First-principles data

Within r²SCAN, TbRhO3 (Pnma) (at 300 K) is found to have a cutoff frequency for 50% of the phonon heat transport in 100 nm grains of 91 cm^-1 and a cutoff frequency for 90% of the phonon heat transport in 100 nm grains of 345 cm^-1.
orthorhombic Ag2HgGeO4 (Fmm2, no. 42) was studied in r²SCAN+SOC (remark: The undoped crystal's own electrons and holes change the coefficient by 10 μV/K or more up to 10²¹ per cm³ at 300 K, up to 10²¹ at 600 K and up to 10²¹ at 900 K, and the second set's often at heavier doping and lower temperature too. Those values, of which some even have their sign reversed, hang on the overlap, and on giving electrons and holes the same relaxation time. r2SCAN can close a real gap. HSE06 gives these bands a gap of 0.81 eV), where its intrinsic conductivity per unit relaxation time (σ/τ) at T = 300 K equals 5.4 ×10¹⁸ per Ω m s, its intrinsic conductivity per unit relaxation time (σ/τ) at T = 600 K equals 9.1 ×10¹⁸ per Ω m s and its intrinsic conductivity per unit relaxation time (σ/τ) at T = 900 K equals 14 ×10¹⁸ per Ω m s.
Within r²SCAN, trigonal Ba2Pd12Bi7 (P-3, no. 147) is found to have a ΔHf of -0.43 eV per atom.
Within r²SCAN+U+rVV10, monoclinic BiTi2O5 (P2_1/m, no. 11) is found to have a calculated band gap Eg of 0.00 eV.
orthorhombic Ag5Al7 (Amm2, no. 38) was studied in r²SCAN, where its average Bader charge of Ag equals -0.83 e and its average Bader charge of Al equals 0.59 e.
Within r²SCAN, Ta2ZnAl (Amm2) is found to have a N(EF) including spin-orbit coupling of 0.46 per eV per atom and an E_coh (SOC) of 5.19 eV per atom.
Within r²SCAN shifted to the HSE06 gap, monoclinic Ba2CuSi2O7 is found to have a direct absorption onset at α = 1 μm⁻¹ of 3.97 eV, a calculated energy difference ΔE (absorption onset minus band gap) of 0.05 eV, a direct absorption onset at α = 10 μm⁻¹ of 4.03 eV, an absorption coefficient at 589 nm from direct transitions of 0.00 per μm and a maximum theoretical PV efficiency for a 0.5-micrometer-thick absorber (direct absorption only) of 0.0 %.
monoclinic Sr2Co2As2N (C2/m, no. 12) was studied in r²SCAN, where its total magnetic moment per atom equals 0.00 μB per atom.